First-principles data

We ran r²SCAN on trigonal MnCaSe2 (P-3m1) and found that its quadrupole coupling size (Mn) is 1.23 MHz, its highest NQR line (Mn) is 0.369 MHz, its field gradient Vzz (Se) is 0.50 ×10²¹ V/m² and its field gradient's asymmetry (Se) is 0.47.
We ran r²SCAN on MnCo2Ru (P4/mmm) and found that its resistivity times mean free path along worst axis is 12.8 ×10⁻¹⁶ Ω m² and its spin polarisation of current is -56 %.
We ran r²SCAN on Fe3NiIr4 (I4/mmm) and found that its plasma frequency is 4.00 eV, its rms Fermi velocity is 3.85 ×10⁵ m/s, its resistivity times mean free path is 13.2 ×10⁻¹⁶ Ω m², its lowest plasma frequency is 3.68 eV, its highest plasma frequency is 4.16 eV and its resistivity times mean free path along best axis is 12.2 ×10⁻¹⁶ Ω m².
We ran r2SCAN with HSE06 band edges on a substitutional C impurity at the N site in beta-silicon nitride (position 2c, fractional coordinates 1/3, 2/3, 0.25, growth conditions minimizing the defect's E_f) and found that its formation energy with Fermi level in mid gap is 1.53 eV.
When the SnSb2Te4/PbI2 vdW heterojunction is calculated with r2SCAN+rVV10, the binding energy is 10.77 meV/Å² and the spacing is 3.754 Å.
We ran r²SCAN on a neutral Si vacancy in Y2NiPt3Si4 (P-4m2) (site 1d at 0 0 0.5, Si-rich) and found that its unrelaxed formation energy is 1.35 eV and its change of net moment is 0.0 μB.
When cubic IrRuMgGe (F-43m) is calculated with HSE, the volume is 13.7 Å³ per atom.
We ran r²SCAN on triclinic Cu2KCl4F (P-1) and found that its density is 2.87 g/cm³, its energy above competing phases is 14 meV/atom and its cohesive energy is 3.18 eV/atom.